Q: What does AFQMC on cohesion (with the RPA's size correction) give for NaMgBO₃ (space group C2/c, monoclinic)?
A: The cohesive energy from auxiliary-field quantum Monte Carlo is 5.501 eV atom⁻¹ and the correlation fraction of the cohesive energy (E_coh^corr/E_coh) is 29 %.

Q: What does AFQMC on cohesion (with the RPA's size correction) give for MgAl₂GeN₄ (space group I4̄2m, tetragonal)?
A: The cohesive energy from auxiliary-field quantum Monte Carlo is 5.17 eV atom⁻¹ and the correlation fraction of the cohesive energy (E_coh^corr/E_coh) is 39.1 %.